Calculated properties

TaFeAs (Pnma) / r²SCAN / magnetic moment per formula unit: 0.00 μB
orthorhombic Al₁₀Sn₂O₁₉ (No. 36) / HSE06 / magnetic moment per formula unit: 0.00 μB
MAX-phase V₂GeC / vdW-DF-cx / magnetic moment per formula unit: 0.00 μB
Hf2Ta3C5 (I4/mmm) / r²SCAN / magnetic moment per formula unit: 0.00 μB
Ca4NiO5 (Imm2) / r²SCAN+U / magnetic moment per formula unit: 0.00 μB
tetragonal Pu₃Sn (No. 99) / PBEsol+SOC / magnetic moment per formula unit: 0.00 μB
trigonal Sc₂UO₆ (No. 162) / r²SCAN / magnetic moment per formula unit: 0.00 μB